DFT results

[r²SCAN] Li2MnS4Zr (P2/m): theoretical smallest valence-to-conduction band separation at the same k-point = 0.29 eV
[HSE06] CdCsF6In (Imma): theoretical smallest valence-to-conduction band separation at the same k-point = 5.41 eV, theoretical band gap in the presence of spin-orbit coupling = 5.41 eV
[HSE06] wurtzite GeSi (P63mc): theoretical smallest valence-to-conduction band separation at the same k-point = 1.10 eV, theoretical band gap in the presence of spin-orbit coupling = 0.91 eV; vs experimental value: Si0.5Ge0.5 (alloy, amorphous): optical gap 1.43 eV (film, hydrogenated a-Si,Ge:H, about 50 at.% Ge, magnetron sputtered, Tauc plot)
[HSE06] K3O7ScSi2 (P63/mmc): theoretical smallest valence-to-conduction band separation at the same k-point = 5.25 eV, theoretical band gap in the presence of spin-orbit coupling = 5.25 eV